First-principles data

r2SCAN+SOC gives NbVB2 (space group Amm2) a near-Fermi-level density of states (DOS, window half-width ≈ 0.2 eV) of 0.278 states/eV per atom, an average Fermi velocity of 4.421 10⁵ m/s, a free-carrier plasma energy averaged over all directions of 4.148 eV and a ρ × λ (directional average) of 14.60 10⁻¹⁶ Ω m². BEEF-vdW gives Ta2ZnAl (space group Amm2) (+3% isotropic strain within the (001) plane) a near-Fermi-level density of states (DOS, window half-width ≈ 0.2 eV) of 0.504 states/eV per atom, an average Fermi velocity of 3.649 10⁵ m/s, a strain energy of 28.08 meV per atom and an average in-plane stress (σxx + σyy)/2 (tensile > 0) of 8.821 GPa. r2SCAN gives Mo3CrAl2C2 (space group P3m1) (+2.25% [1-100]/[11-20] shear strain) a near-Fermi-level density of states (DOS, window half-width ≈ 0.2 eV) of 0.579 states/eV per atom, a strain energy of 2.712 meV per atom and a shearing stress (τ) of 2.999 GPa. PBEsol gives the (1 0 1) face of VWSn (space group I4/mmm) (film thickness 6.2 Å) a near-Fermi-level density of states (DOS, window half-width ≈ 0.2 eV) of 0.969 states/eV per atom. rVV10 predicts that HfTe2 (space group P63mc) (-2% isotropic strain within the (0001) plane) has a near-Fermi-level density of states (DOS, window half-width ≈ 0.2 eV) of 0.311 states/eV per atom, a strain energy of 6.607 meV per atom and an average in-plane stress (σxx + σyy)/2 (tensile > 0) of -1.554 GPa. SCAN predicts that Hf2MnIn (space group P4/mmm) has a near-Fermi-level density of states (DOS, window half-width ≈ 0.2 eV) of 0.318 states/eV per atom and an average Fermi velocity of 3.585 10⁵ m/s. OFR2 gives HfSc2Pt2Ag3 (space group Amm2) (at a pressure of 10 GPa) a near-Fermi-level density of states (DOS, window half-width ≈ 0.2 eV) of 0.530 states/eV per atom. SCAN gives LaZn4Ag2 (space group I4/mmm) a near-Fermi-level density of states (DOS, window half-width ≈ 0.2 eV) of 0.276 states/eV per atom. HISS gives the (0 1 0) face of AgCu9 (space group C2/m) (film thickness 5.4 Å) (remark: doubtful) a near-Fermi-level density of states (DOS, window half-width ≈ 0.2 eV) of 0.284 states/eV per atom. LDA gives rock-salt CdTe (space group Fm-3m) (+1.6% uniaxial strain along [001], other dimensions held) a near-Fermi-level density of states (DOS, window half-width ≈ 0.2 eV) of 0.515 states/eV per atom and an average Fermi velocity of 5.603 10⁵ m/s. HSE06 predicts that Pt2In (space group I4/mmm) (at a pressure of 15 GPa) has a near-Fermi-level density of states (DOS, window half-width ≈ 0.2 eV) of 0.305 states/eV per atom, an average Fermi velocity of 9.789 10⁵ m/s and a relative enthalpy ΔH vs. the P63/mmc polymorph of 69.33 meV per atom. r2SCAN+SOC gives TiMo3W2PtCu (space group Pm) a near-Fermi-level density of states (DOS, window half-width ≈ 0.2 eV) of 0.949 states/eV per atom. PBEsol gives Y4Au5In (space group P4/mmm) a near-Fermi-level density of states (DOS, window half-width ≈ 0.2 eV) of 0.600 states/eV per atom. LDA predicts that Pt2Cu3 (space group R-3m) has a near-Fermi-level density of states (DOS, window half-width ≈ 0.2 eV) of 0.358 states/eV per atom. r2SCAN-L gives TiVGe (space group I4/mmm) a near-Fermi-level density of states (DOS, window half-width ≈ 0.2 eV) of 0.561 states/eV per atom. rVV10 predicts that Mg3Zr2 (space group R-3m) (+1% isotropic strain within the (0001) plane) has a near-Fermi-level density of states (DOS, window half-width ≈ 0.2 eV) of 0.751 states/eV per atom, a strain energy of 1.622 meV per atom and an average in-plane stress (σxx + σyy)/2 (tensile > 0) of 1.156 GPa. r2SCAN gives Sc2AgZn (space group Pmma) (+1% isotropic strain within the (001) plane) a near-Fermi-level density of states (DOS, window half-width ≈ 0.2 eV) of 0.725 states/eV per atom, a strain energy of 1.927 meV per atom and an average in-plane stress (σxx + σyy)/2 (tensile > 0) of 1.583 GPa. BEEF-vdW predicts that W3Zn (space group Pm-3n) (in the Nb3Zn lattice) has a near-Fermi-level density of states (DOS, window half-width ≈ 0.2 eV) of 0.452 states/eV per atom. HSE06+D3(BJ) predicts that TiMo2Se6 (space group P3m1) (+1.8% [1-100]/[11-20] shear strain) has a near-Fermi-level density of states (DOS, window half-width ≈ 0.2 eV) of 0.065 states/eV per atom. r2SCAN gives Ti2AlC (space group R3m) a near-Fermi-level density of states (DOS, window half-width ≈ 0.2 eV) of 0.332 states/eV per atom, an average Fermi velocity of 4.357 10⁵ m/s, a free-carrier plasma energy averaged over all directions of 3.577 eV, an in-plane Drude plasma frequency of 4.272 eV, an intraband plasma energy for polarisation parallel to the c axis of 1.367 eV and a ρ × λ (directional average) of 19.36 10⁻¹⁶ Ω m². PBEsol predicts that the (1 0 0) face of Ru2CoNiAl4 (space group I4/mmm) (film thickness 4.2 Å) has a near-Fermi-level density of states (DOS, window half-width ≈ 0.2 eV) of 1.236 states/eV per atom. PBEsol predicts that MnFe2In (space group Fm-3m) (remark: not the ground state) has a near-Fermi-level density of states (DOS, window half-width ≈ 0.2 eV) of 1.472 states/eV per atom, an average Fermi velocity of 1.510 10⁵ m/s, a spin polarization around the Fermi energy of -31.67 % and a maximum local spin moment of 2.259 μ_B. rVV10 gives the (100) surface of TiRh2Si (space group I4/mmm) (7.8 Å film) a near-Fermi-level density of states (DOS, window half-width ≈ 0.2 eV) of 0.670 states/eV per atom. MS-B86bl predicts that HfTaW2Ge2 (space group P4mm) has a near-Fermi-level density of states (DOS, window half-width ≈ 0.2 eV) of 0.674 states/eV per atom.